DFT results

monoclinic AsCuMgPY (Cm) was studied in HSE12+SOC, where its unit-cell volume equals 397.4 Å³ and its number of atoms in the cell equals 20.
gillespite I (BaFeO<sub>10</sub>Si<sub>4</sub>) was studied in revPBE+D3 (remark: D3 may have made this false), where its unit cell volume equals 930.6 Å³ and its number of formula units Z equals 4.